First-principles data

Within HSE06, cubic BeCuP in F4̄3m, No. 216 is found to have a cell volume of 152.9 Å³, a number of atoms in the cell of 12 and a volume per atom of 12.74 Å³.

monoclinic CdAl₅ in P2/m, No. 10 was studied in MACE-MPA-0 (machine-learned potential), where its cell volume (Z = 1) equals 105.7 Å³.

TaMoIr2 in I-4m2 was studied in rev-vdW-DF2, where its cell volume (Z = 2) equals 123.5 Å³.

Within r2SCAN, cubic Mn₂TiGe in Fm3̄m, No. 225 is found to have a cell volume of 224.2 Å³, a number of atoms in the cell of 16 and a volume per atom of 14.01 Å³.

BiSbSe2Te in R3m was studied in PET-OMAD-S+D3(BJ) (machine-learned potential), where its cell volume (hexagonal axes, Z = 3) equals 408.2 Å³.

rhombohedral CuBiO₂ in R3̄m, No. 166 was studied in MACE-MPA-0 (machine-learned potential), where its cell volume (hexagonal axes) equals 164.7 Å³ and its number of atoms in the cell equals 12.

Hf3N4 in R-3m was studied in LDA, where its cell volume (hexagonal axes) equals 242.8 Å³, its number of formula units Z equals 3 and its volume per atom equals 11.56 Å³.

LaAu8Zn4 in I4/mmm was studied in r2SCAN, where its cell volume equals 462.3 Å³ and its number of formula units Z equals 2.

monoclinic Pb₄SnTe₅ in C2/m, No. 12 was studied in PBEsol, where its cell volume equals 659.4 Å³, its number of atoms in the cell equals 20 and its volume per atom equals 32.97 Å³.

orthorhombic Pb₂ZrTiO₆ in Pmm2, No. 25 was studied in vdW-DF-C09, where its cell volume equals 135.1 Å³ and its number of atoms in the cell equals 10.

Al3In3Se2S4 in P1 was studied in PBEsol, where its cell volume (12 atoms) equals 252.9 Å³.

Within PBE, orthorhombic WRuB₄ in Pmmn, No. 59 is found to have a cell volume (Z = 2) of 111.0 Å³.

monoclinic KLi₂SbSe₃S in Cm, No. 8 was studied in r2SCAN, where its cell volume equals 427.0 Å³, its number of atoms in the cell equals 16 and its volume per atom equals 26.69 Å³.

ZrTi2Ni2Si3 in Pm was studied in LAK, where its cell volume equals 119.8 Å³ and its number of atoms in the cell equals 8.

tetragonal In₂S₂Se in I4₁md, No. 109 was studied in HSE06, where its cell volume equals 632.7 Å³, its number of atoms in the cell equals 20 and its volume per atom equals 31.64 Å³.

rhombohedral RbBiOTe in R3m, No. 160 was studied in r2SCAN+rVV10, where its cell volume (hexagonal axes) equals 319.7 Å³, its number of atoms in the cell equals 12 and its volume per atom equals 26.64 Å³.

Within r2SCAN, tetragonal FrInO₂ in I4̄2d, No. 122 is found to have a cell volume (Z = 4) of 350.2 Å³.

Within r2SCAN, orthorhombic InGa₅PAs₅ in Pmm2, No. 25 is found to have a cell volume of 278.4 Å³ and a number of atoms in the cell of 12.

rhombohedral ErBiTe₃ in R3m, No. 160 was studied in r2SCAN+rVV10, where its cell volume (hexagonal axes) equals 510.3 Å³, its number of formula units Z equals 3 and its volume per atom equals 34.02 Å³.

Within N12, HgFeRh4Al2 in P4/mmm is found to have a cell volume (Z = 1) of 113.2 Å³.

rhombohedral CdHg₂Be₂O₅ in R3m, No. 160 was studied in CHGNet 0.3.0 (machine-learned potential), where its cell volume (hexagonal axes, 30 atoms) equals 382.8 Å³.

Within PBEsol, rhombohedral Li₂CaAg₂P₂ in R3̄m, No. 166 is found to have a cell volume (hexagonal axes) of 353.7 Å³ and a number of formula units Z of 3.

monoclinic Cu₃TcBr₂F₆ in C2/m, No. 12 was studied in r2SCAN, where its cell volume equals 430.6 Å³ and its number of formula units Z equals 2.

rhombohedral Li₃Zn₂ in R3̄m, No. 166 was studied in r2SCAN, where its cell volume (hexagonal axes, 15 atoms) equals 224.1 Å³.